1. MgNiGeO4 (space group Imma): r2SCAN+U vib. entropy (50 K) 2.8 J/(mol K), vib. entropy (100 K) 16.8 J/(mol K), vib. entropy (200 K) 61.6 J/(mol K), vib. entropy (298 K) 106.4 J/(mol K), vib. entropy (600 K) 207.9 J/(mol K), vib. entropy (1000 K) 291.9 J/(mol K)
2. tetragonal niobium diboride (NbB2) (space group I41/amd, no. 141): r2SCAN superconducting gap Δ 1.4 meV, relative variation of the superconducting energy gap Δ 29 %, London magnetic penetration depth 31 nm, coherence length in the superconducting state 74 nm, renormalized Sommerfeld coefficient γ0(1 + λep) 3.9 mJ/(K² mol of formula units), DOS at EF summed over both spin channels 0.33 per eV per atom [measured: NbB2 (P6/mmm): Sommerfeld coefficient 2.361 mJ/(mol K²)]
3. orthorhombic Pd2IrTa (space group Amm2, no. 38): r2SCAN E_above_hull 50 meV atom⁻¹, cohesive energy 6.34 eV per atom, electronic density of states at the Fermi level N(EF) 0.33 per eV per atom, γ_band 3.16 mJ/(mol K²), density ρ 16.16 g cm⁻³, formation enthalpy with spin-orbit coupling -0.523 eV per atom
4. tetragonal Rh3MoMg2 (space group P4/mmm, no. 123): r2SCAN E_above_hull 69 meV atom⁻¹, cohesive energy 4.58 eV per atom, electronic density of states at the Fermi level N(EF) 0.66 per eV per atom, γ_band 9.30 mJ/(mol K²), density ρ 8.58 g cm⁻³
5. rhombohedral Zn15Cu2Ca2 (space group R-3m, no. 166): r2SCAN E_above_hull 35 meV atom⁻¹, cohesive energy 1.98 eV per atom, electronic density of states at the Fermi level N(EF) 0.30 per eV per atom, γ_band 13.5 mJ/(mol K²), density ρ 6.70 g cm⁻³
6. Rb4Ce3ThS8 (space group R-3m): r2SCAN+rVV10 E_above_hull 17 meV atom⁻¹, cohesive energy 5.03 eV per atom, electronic density of states at the Fermi level N(EF) 0.64 per eV per atom, γ_band 24.2 mJ/(mol K²), density ρ 4.43 g cm⁻³, formation enthalpy with spin-orbit coupling -2.074 eV per atom
7. filled β-Mn-type Ni2Mo3N: r2SCAN E_above_hull 0.0 meV atom⁻¹, cohesive energy 5.44 eV per atom, electronic density of states at the Fermi level N(EF) 0.39 per eV per atom, γ_band 5.52 mJ/(mol K²), density ρ 9.65 g cm⁻³
8. tetragonal Ga3Co (space group P42/mnm, no. 136): r2SCAN vib. entropy (50 K) 18.0 J/(mol K), vib. entropy (100 K) 51.2 J/(mol K), vib. entropy (200 K) 104.0 J/(mol K), vib. entropy (298 K) 140.4 J/(mol K), vib. entropy (600 K) 207.6 J/(mol K), vib. entropy (1000 K) 258.0 J/(mol K)
9. orthorhombic Sc2Ca2O5 (space group Cmcm, no. 63): PET-MAD, harmonic, on a structure that the potential relaxed and DFT didn't MLIP ratio of the top to the bottom of the first phonon gap (1 if gapless) 1, zero-point energy from a machine-learned potential 61.9 meV atom⁻¹, vibrational entropy at 298 K by a learned potential 164.7 J/(mol K)
10. Cu2InBSe4 (space group I-4): r2SCAN vib. entropy (50 K) 36.0 J/(mol K), vib. entropy (100 K) 100.0 J/(mol K), vib. entropy (200 K) 201.6 J/(mol K), vib. entropy (298 K) 270.4 J/(mol K), vib. entropy (600 K) 403.2 J/(mol K), vib. entropy (1000 K) 503.2 J/(mol K)
11. hexagonal Al5Cr (space group P-62m, no. 189): PBEsol+DMFT Sommerfeld coefficient γ 28.512 mJ/(mol K²)
12. TiAuZnGa (space group Pmmm): PBEsol+DMFT Sommerfeld coefficient γ 5.836 mJ/(mol K²)